First-principles data

formula; symmetry; functional; result
BiCe₂SbSe₂; P-4m2; r2SCAN+rVV10; "unit cell volume 166.9 Å³; number of atoms in the cell 6; volume per atom 27.82 Å³"
SrCaCu2Al6; Amm2; r2SCAN; "unit cell volume 391.6 Å³; number of atoms in the cell 20"
GeSiO4; Cmmm; PET-MAD-S 1.6 (machine-learned potential); unit cell volume (12 atoms) 102.4 Å³
Ba2CoWO6; Fm-3m; PBE+U; unit cell volume (40 atoms) 550.4 Å³
CuGdRaTe₃; Cmcm; r2SCAN+rVV10; "unit cell volume 773.8 Å³; number of formula units Z 4; volume per atom 32.24 Å³"
Co₂OF₂; C2/m; rev-vdW-DF2; unit cell volume (20 atoms) 284.9 Å³
FeSi-type GaPd; -; PBEsol; "unit cell volume (Z = 4) 116.1 Å³; volume per atom 14.52 Å³"
AlSCl; P21/m; rev-vdW-DF2; "unit cell volume (Z = 2) 144.3 Å³; volume per atom 24.04 Å³"
In₄BAs₂PSb₂; Cm; r2SCAN; "unit cell volume 536.2 Å³; number of atoms in the cell 20; volume per atom 26.81 Å³"
AlGaO₃; Cm; PBE; unit cell volume (Z = 4) 206.5 Å³
NaLi5Zn6V5SbO24; P1; PBEsol; "unit cell volume 564.9 Å³; number of atoms in the cell 42; volume per atom 13.45 Å³"
TiTlAsSe₅; P-1; AM05; unit cell volume (Z = 2) 468.3 Å³
MoCrCN; P3m1; SevenNet-l3i5 (machine-learned potential); "unit cell volume (4 atoms) 38.75 Å³; volume per atom 9.688 Å³"
brookite TiO2; Pbca; PET-OMAD-S (machine-learned potential); "unit cell volume (24 atoms) 255.1 Å³; volume per atom 10.63 Å³"
NiFeHfSi₂; I-4m2; r2SCAN; "unit cell volume 132.6 Å³; number of formula units Z 2"
quartz (SiO₂); P3₂21; PBEsol; unit cell volume (Z = 3) 115.4 Å³